First-principles data

We ran r²SCAN on Na<sub>2</sub>Zn<sub>2</sub>Si<sub>2</sub>O<sub>7</sub> (space group Ama2) and found that its switching barrier upper bound is 252 meV/atom, its polar well depth upper bound is 212 meV/atom and its non-polar reference's energy above the crystal is 212 meV/atom.